Calculated properties

compound & symmetry & method & fraction of electron scattering due to polar phonons in the pure crystal at 900 K [%] & AMSET n-type PF_best/PF_worst at 900 K and the optimal doping for the best axis & AMSET power factor at 900 K and optimal electron doping along the most favourable axis [μW/(cm K²)] & electrical conductivity at an electron concentration of 10¹⁹ cm⁻³ and 900 K (AMSET) [S/cm] & electron mobility at n = 10¹⁹ cm⁻³ and 900 K (AMSET) [cm2/V·s] \\
\hline
1T-SnSe2 & P-3m1 & AMSET without the carriers' screening of phonons (r²SCAN's bands fitted to HSE06's, with spin-orbit coupling) & 88 & 2.1 & 33.8 & 44 & 27 \\